Simulation summary

Formula & Space group & System & Theory & Remark & Result \\
\hline
NiRh3Ga & Cmcm & - & HSE06 hybrid DFT & - & computed VBM–CBM gap 0.00 eV \\
I$_{3}$K$_{7}$O$_{2}$ & Cmmm & - & r2SCAN+rVV10 & - & electron effective mass 0.38 mₑ \\
AgGa$_{7}$ & Fm-3m & - & r2SCAN meta-GGA & - & second-order elastic constant C$_{11}$ 79.2 GPa; second-order elastic constant C$_{12}$ 58.3 GPa; second-order elastic constant C$_{44}$ 8.8 GPa \\
Tl(0001) in contact with Ti-ended Ti$_{2}$AlC(0001) & - & - & r2SCAN+rVV10 & - & interface separation energy 2.36 J/m2; effective work of adhesion min(W$_{sep}$, 2γ_metal) 0.94 J/m2; Young's contact angle 0 degrees; interfacial separation 2.51 angstrom \\
Ge$_{2}$Ir$_{3}$ & Cmcm & (130) surface plane & r2SCAN meta-GGA & on (130), with the saddle 0.05 eV below the gas & kinetic barrier to dissociative adsorption of H$_{2}$O gas with the r2SCAN meta-GGA 0.00 eV \\
BiLuO$_{3}$ & C2/c & electron carriers & HSE06 + spin-orbit coupling & - & S (300 K, doping 1e+18 cm⁻³) -452 μV K⁻¹; S (300 K, doping 1e+19 cm⁻³) -259 μV K⁻¹; S (300 K, doping 1e+20 cm⁻³) -98 μV K⁻¹; S (300 K, doping 1e+21 cm⁻³) -42 μV K⁻¹ \\
Zr2PtP & P21/m & - & r2SCAN meta-GGA & - & avg. Im ε$_{inter}$ for λ from 800 to 2500 nm 32 \\
Heusler MnRu$_{2}$Si & - & (110) surface plane, outermost layer MnRu2Si, subsurface MnRu2Si & r2SCAN meta-GGA & - & local magnetic moment of the topmost Mn atoms 3.80 Bohr magnetons \\